With r2SCAN+D3(BJ), we obtain for Ge4S7Te (space group Pm) a unit cell volume of 252.4 Å³, a number of formula units Z of 1 and a volume per atom of 21.04 Å³. Calculations on RbH2PO4 (space group P21/m) with MACE-MPA-0 (machine-learned potential) yield a unit cell volume of 227.4 Å³ and a number of formula units Z of 2. Calculations on YGe3 (space group Pm-3m) with TM yield a unit cell volume of 75.96 Å³ and a number of formula units Z of 1. Calculations on HfTa3Nb2N6 (space group Cm) with SevenNet-0 (machine-learned potential) yield a unit cell volume (24 atoms) of 265.8 Å³.